With r2SCAN meta-GGA, we obtain for ZrNb2N3 (P-3m1, trigonal) a conventional cell volume (Z = 1) of 66.84 Å³.

Calculations on Mn3NiF8 (P-42m, tetragonal) with PET-OMat-S (machine-learned potential) (remark: doubtful) yield a volume of the conventional unit cell (Z = 1) of 144.0 Å³ and a volume per atom of 12.00 Å³.

Calculations on BiYO3 (P3m1) with SevenNet-0 (machine-learned potential) yield a conventional cell volume (5 atoms) of 74.30 Å³ and a volume per atom of 14.86 Å³.

Calculations on Ca2SrPBi (P4/mmm, tetragonal) with MACE-MPA-0 (machine-learned potential) yield a cell volume of 161.4 Å³ and a number of atoms in the cell of 5.

Calculations on Nb3Al2C2 (P63/mmc, hexagonal) with r2SCAN meta-GGA yield a cell volume (Z = 2) of 204.8 Å³ and a volume per atom of 14.63 Å³.

Calculations on chalcopyrite magnesium silicon nitride with PET-MAD-S 1.6 (machine-learned potential) yield a volume of the conventional unit cell of 169.1 Å³, a number of formula units Z of 4 and a volume per atom of 10.57 Å³.

Calculations on CoGaNbS4 (P-3m1, trigonal) with r²SCAN+rVV10 yield a unit cell volume (Z = 2) of 258.4 Å³ and a volume per atom of 18.46 Å³.

With r2SCAN meta-GGA, we obtain for K2AuAlAs2 (Ibam, orthorhombic) a conventional cell volume (Z = 4) of 596.2 Å³.